compound  symmetry  case  functional  remark  result
Ca2Mg(PO4)2·2H2O  P-1  -  r2SCAN  -  mean Bader atomic volume of calcium 11.9 Å^3; mean Bader atomic volume of magnesium 4.6 Å^3; mean Bader atomic volume of hydrogen 1.2 Å^3; mean Bader atomic volume of phosphorus 2.8 Å^3; mean Bader atomic volume of oxygen 14.6 Å^3
Ba₂Pd₃Au  R-3m  -  r2SCAN  -  V/N 22.2 Å³/atom
GaAlN2  P3m1  -  derived from AMSET without the carriers' screening of phonons (r²SCAN's bands fitted to HSE06's, with spin-orbit coupling), and from the phonons' Boltzmann equation (r²SCAN)  -  ZT_max (p-type, T = 600 K, κph scaled from 300 K) 0.0070
CsTaB₂O₆  Pmn2₁  cesium interstitial (Csᵢ), in the growth that favours it most  r²SCAN with HSE06 band edges  further charges may be stable  E_f(q = +1, EF = E_VBM) -2.15 eV; E_f(q = 0, EF = E_VBM) 2.33 eV
YNb₂Fe₂  I4/mmm  -  r2SCAN  -  principal EFG component Vzz at the Fe site -1.32 ×10²¹ V/m²; asymmetry parameter η of the Fe EFG tensor 0.00
Pn-3m Cu2O(111) on Pbcn CaNb2O6(100)  -  -  r²SCAN+rVV10 with HSE06 band edges  -  Ev(Cu₂O) - Ev(CaNb₂O₆) 1.10 eV; Ec(Cu₂O) - Ec(CaNb₂O₆) -2.23 eV
C₆H₄ClOTl  I-4  -  r²SCAN+rVV10  -  ratio of bulk modulus to shear modulus 3.01; P-wave velocity VP 2.39 km s⁻¹; shear sound velocity 1.15 km s⁻¹; average sound velocity 1.29 km s⁻¹; Debye temperature θD 162 K; κph,min 0.47 W m-1 K-1
MgNi₄Si₂  I4/mcm  -  r2SCAN  -  Ni 3d PDOS at EF (states/eV/Ni atom) 0.47; Si 3p PDOS at EF (states/eV/Si atom) 0.34